Calculated properties

Calculations on chalcopyrite InAlAs2 (I-42d, tetragonal) with r²SCAN+rVV10 yield a rigidity modulus of 36.1 GPa, a Young's modulus (Y) of 92.2 GPa, a lateral contraction ratio ν of 0.28, a theoretical density of 4.81 g/cm^3, a B of 68.7 GPa and a universal anisotropic index of 0.59. Calculations on Ta2Nb5Pd (I4/mmm, tetragonal) with r²SCAN yield a rigidity modulus of 56.8 GPa, a Young's modulus (Y) of 155 GPa, a lateral contraction ratio ν of 0.37, a theoretical density of 11.1 g/cm^3, a B of 192 GPa and a universal anisotropic index of 0.22. With r²SCAN, we obtain for LaScCu2Si2 (P-3m1, trigonal) a rigidity modulus of 64.4 GPa, a Young's modulus (Y) of 159 GPa, a lateral contraction ratio ν of 0.24, a theoretical density of 5.53 g/cm^3, a B of 98.2 GPa and a universal anisotropic index of 0.47. Calculations on DyCo2Si2 (I4/mmm, tetragonal) with r²SCAN yield a rigidity modulus of 110 GPa, a Young's modulus (Y) of 268 GPa, a lateral contraction ratio ν of 0.22, a theoretical density of 7.78 g/cm^3, a B of 160 GPa and a universal anisotropic index of 0.20. Calculations on SrNiSi2 (Cmcm, orthorhombic) with r²SCAN yield a rigidity modulus of 56.1 GPa, a Young's modulus (Y) of 139 GPa, a lateral contraction ratio ν of 0.24, a theoretical density of 4.61 g/cm^3, a B of 88.9 GPa and a universal anisotropic index of 0.34. Calculations on Y2Rh9B6 (P6/mmm, hexagonal) with r²SCAN yield a rigidity modulus of 109 GPa and a Young's modulus (Y) of 281 GPa. Calculations on Ti6Ge2Sb (P-62m, hexagonal) with r²SCAN yield a rigidity modulus of 63.6 GPa, a Young's modulus (Y) of 164 GPa, a lateral contraction ratio ν of 0.29, a theoretical density of 5.95 g/cm^3, a B of 131 GPa and a universal anisotropic index of 0.22. With r²SCAN, we obtain for Bi4Ti3O12 (bismuth titanate) (C2/m, monoclinic) a rigidity modulus of 43.4 GPa, a Young's modulus (Y) of 112 GPa, a lateral contraction ratio ν of 0.29, a theoretical density of 7.91 g/cm^3, a B of 79.2 GPa and a universal anisotropic index of 4.8. When Bi4Ti3O12 (phase not stated) is measured, the density is 7.85 g/cm³ (298 K, orthorhombic crystals).